First-principles data

Calculations on TiTaFe2 (P4/mmm, tetragonal) with r2SCAN meta-GGA yield an interband contribution to ε_2 at 0.5 eV of 18, an interband contribution to ε_2 at 0.75 eV of 18, an interband contribution to ε_2 at 1 eV of 21, an interband contribution to ε_2 at 1.25 eV of 24, an interband contribution to ε_2 at 1.5 eV of 27 and an interband contribution to ε_2 at 2 eV of 26. With r²SCAN+rVV10, we obtain for a neutral arsenic vacancy defect (Vac_{As}) (site 2 of 2) in Ca8As5S (I-4, tetragonal) (28-atom cell, from the pure elements) (remark: doubtful: it includes the strain energy of another functional's geometry) an energy of formation of 1.87 eV. With r²SCAN+rVV10, we obtain for C3H12CuN2O9S (P-1, triclinic) a calculated smallest direct gap of 1.45 eV. Calculations on LaMg4Pt (Pmma, orthorhombic) with r2SCAN meta-GGA yield a L* value of 83, an a* (CIELAB colour) of 3, a CIELAB yellow-blue coordinate b* of 3 and a C* value in CIELAB color space of 4. Calculations on interstitial Cu in amorphous LaAlO3 (mean over sites) with r2SCAN meta-GGA (remark: the same calculation in HSE06 failed its lab check; a learned potential made the glass) yield a (+1/+2) CTL above the VBM of 0.89 eV, a (0/+1) CTL above the VBM of 3.48 eV, a (-1/0) CTL above the VBM of 2.93 eV and a (-1/+1) CTL above the VBM of 3.20 eV. Calculations on a boron substitutional on carbon (B_{C}) (site 6 of 7) in Hf3Ta4C7 (Cm, monoclinic) (1 in 21) with HSE06 hybrid DFT (remark: doubtful: it includes the strain energy of another functional's geometry) yield an energy of substitution of 0.53 eV. With r²SCAN+rVV10 with HSE06 band edges, we obtain for an antimony substitutional on tellurium (Sb_{Te}) in Te2SO7 (Pmn2_1, orthorhombic) (in the growth that favours it most) (remark: further charges may be stable; The perfect crystal gains by a distortion that a defect or a carrier set off in another calculation, so it is probably unstable at 0 K, and these numbers are for the undistorted form) a defect formation enthalpy with the Fermi energy at midgap of 0.05 eV. With DD-RSH-CAM, we obtain for a sulfur vacancy defect (Vac_{S}) in Sr2Zn2O2SeS (P3m1, trigonal) (remark: further charges may be stable) a (0/+2) CTL above the VBM of 2.26 eV, a (0/+2) CTL below the CBM of 1.74 eV, a (-1/0) CTL above the VBM of 3.51 eV and a (-1/0) CTL below the CBM of 0.49 eV. With r²SCAN+rVV10 with HSE06 band edges, we obtain for a lithium substitutional on calcium (Li_{Ca}) in ordered Sr0.25Ca0.75Te (Cmmm, orthorhombic) (site 4f at 0.25 0.25 0.5, in the growth that favours it most) (remark: further charges may be stable) an E_form at the VBM (q = +1) of 1.58 eV, an E_form at the VBM (q = 0) of 1.14 eV and an E_form at the VBM (q = -1) of 1.21 eV. Calculations on Pnma PrScO3(101) with an I4/mmm SnF4(001) overlayer with r²SCAN+rVV10 with HSE06 band edges (remark: 4f levels left out) yield a barrier height for holes going from SnF4 to PrScO3 of -3.56 eV and a barrier height for electrons going from PrScO3 to SnF4 of -4.08 eV. Calculations on Lu2ZrIn (P4/mmm) (on the lattice of Sc2ZrIn) with GGA-PBEsol (remark: without LO-TO splitting) yield a highest Γ-point phonon frequency of 174 1/cm. With PET-MAD-S 1.6 (machine-learned potential), we obtain for a neutral antimony vacancy defect (Vac_{Sb}) (site 2 of 4) in In4GaAsSb4 (Imm2, orthorhombic) (30-atom cell, from the pure elements) an energy of formation of 2.53 eV. Calculations on Ta3RhCo4Ir4 (P2/m, monoclinic) with HSE06 hybrid DFT (remark: doubtful: it includes the strain energy of another functional's geometry) yield a formation energy of -0.37 eV/atom. Calculations on B2AsN (P-4m2) (+0.5% biaxial strain in the (001) plane) with GGA-PBEsol yield a lowest optical phonon frequency at Γ (imaginary shown as negative) of 305.6 1/cm. With r²SCAN+rVV10, we obtain for a film of Pm-3m TaIr3(100) on Fm-3m MgO(100) (remark: this method failed a lab check: work of separation) an ideal work of separation (W_sep) of 1.17 J/m². With MEAM (force field), we obtain for L12 MnNi3 (Pm-3m) (-2% uniaxial strain along [110]) a lowest optical phonon frequency at Γ (imaginary shown as negative) of 211.1 1/cm.